First-principles data

At the DFT-PBE level, MnNaCsH6 (F-43m, cubic) shows a unit-cell volume (36 atoms) of 601.2 Å³ and a volume per atom of 16.70 Å³.

At the DFT-PBEsol level, Hg3S2Se (Cmc21) shows a unit-cell volume (24 atoms) of 635.3 Å³ and a volume per atom of 26.47 Å³.

At the DFT (LDA) level, HfZrSi2O8 (I-4) shows a unit-cell volume (24 atoms) of 226.8 Å³.

At the DFT-r2SCAN level, InZnLa2 (P4/mmm, tetragonal) shows a unit-cell volume of 114.8 Å³, a number of formula units Z of 1 and a volume per atom of 28.69 Å³.

According to DFT-PBEsol, RhNaCl6 (R-3, rhombohedral) has a unit-cell volume (hexagonal axes) of 539.7 Å³ and a number of formula units Z of 3.

At the PET-OMat-S+D3(BJ) (machine-learned potential) level, GaAlIn2SSe3 (P3m1, trigonal) shows a unit-cell volume of 207.0 Å³ and a number of formula units Z of 1.

At the DFT-PBEsol level, SbGaAl6N8 (Pm, monoclinic) shows a unit-cell volume of 181.3 Å³ and a number of formula units Z of 1.

According to rVV10, NbW3C2N2 (Pmm2, orthorhombic) has a unit-cell volume (8 atoms) of 87.27 Å³.

According to revPBE, ordered Ca0.5Ba0.5TiO3 (P4/mmm, tetragonal) has a unit-cell volume (10 atoms) of 126.0 Å³.

According to SevenNet-l3i5 (machine-learned potential), Pd4Pt4Sn (I4/mmm) has a unit-cell volume (Z = 2) of 289.1 Å³.

At the CHGNet 0.3.0 (machine-learned potential) level, Nb shows a unit-cell volume of 36.93 Å³ and a number of atoms in the cell of 2.

At the MACE-MPA-0 (machine-learned potential) level, HgGa3Ti4 (I4/mmm, tetragonal) shows a unit-cell volume of 264.0 Å³ and a number of formula units Z of 2.